Simulation summary

CaFe$_2$Si$_2$ (I4/mmm); r2SCAN; incompressibility 94 GPa